Task: estimate the DFT (r2SCAN) result for orthorhombic Mg-Co-Al compound MgCoAl₄ in Cmcm, orthorhombic.
Answer: unit-cell volume (Z = 4) 373.0 Å³ and volume per atom 15.54 Å³

Task: estimate the PET-OMat-S (machine-learned potential) result for rhombohedral scandium copper tantalum oxide ScCu₂TaO₆ in R3, rhombohedral.
Answer: unit-cell volume (hexagonal axes) 337.6 Å³ and number of atoms in the cell 30

Task: estimate the r2SCAN+rVV10 result for monoclinic zirconium titanium sulfide ZrTi₂S₆ in P2₁/m, monoclinic.
Answer: unit-cell volume 368.8 Å³ and number of atoms in the cell 18

Q: What does DFT (r2SCAN) give for hexagonal Zr-Tc compound ZrTc₂ in P6₃/mmc, hexagonal?
A: The unit-cell volume (Z = 4) is 204.0 Å³.

Task: estimate the DFT (r2SCAN) result for tetragonal zinc manganese nitride ZnMn₂N₂ in I4/mmm, tetragonal.
Answer: unit-cell volume (Z = 2) 108.4 Å³ and volume per atom 10.84 Å³

Q: What does DFT (r2SCAN) give for orthorhombic Ti₄CN₂ in Cmcm, orthorhombic?
A: The unit-cell volume is 296.2 Å³ and the number of atoms in the cell is 28.

Q: What does SG4 give for cubic Sr₆SnGeNF in F-43m, cubic?
A: The unit-cell volume is 1083 Å³ and the number of atoms in the cell is 40.

Q: What does DFT (PBEsol) give for orthorhombic In₃GaNSb₃ in Pmm2, orthorhombic?
A: The unit-cell volume (8 atoms) is 218.3 Å³ and the volume per atom is 27.29 Å³.

Q: What does r2SCAN+rVV10 give for monoclinic K₂PuI₄Cl₂ in C2/m, monoclinic?
A: The unit-cell volume is 682.2 Å³, the number of formula units Z is 2 and the volume per atom is 37.90 Å³.

Task: estimate the PET-MAD-S 1.6+D3(BJ) (machine-learned potential) result for rhombohedral Mg₂PH in R-3m, rhombohedral.
Answer: unit-cell volume (hexagonal axes, Z = 3) 241.3 Å³

Task: estimate the MACE-MPA-0 (machine-learned potential) result for Cs₂AgBiCl₆ double perovskite in Fm-3m, cubic.
Answer: unit-cell volume (40 atoms) 1333 Å³

Q: What does DFT (LDA) give for orthorhombic tin lead zirconium oxide SnPbZr₂O₆ in Pmm2, orthorhombic?
A: The unit-cell volume (10 atoms) is 139.2 Å³.

Q: What does hybrid DFT (HSE06) give for monoclinic AsPO₄ in P2₁, monoclinic?
A: The unit-cell volume (12 atoms) is 161.0 Å³.

Task: estimate the r2SCAN+U result for cubic mercury vanadium oxide Hg₃V₂O₈ in P4₃32, cubic.
Answer: unit-cell volume 731.1 Å³, number of atoms in the cell 52 and volume per atom 14.06 Å³

Q: What does DFT (r2SCAN) give for antiperovskite Nd3InN in Pm-3m?
A: The unit-cell volume (5 atoms) is 127.0 Å³.

Q: What does DFT (r2SCAN) give for tetragonal Ag₂MgSiS₄ in I-42m, tetragonal?
A: The unit-cell volume (Z = 2) is 346.4 Å³.